DFT results

Compound, Symmetry, Case, Method, Result
CaZn2Si2, "I4/mmm, no. 139", at the lattice parameters of CaAu2Si2, WC, N(E) within ~0.2 eV of E_F 0.179 states/eV per atom
LiOsBi2O6, "R3, no. 146", -, r²SCAN, magnetic moment per atom 0.30 μ_B/atom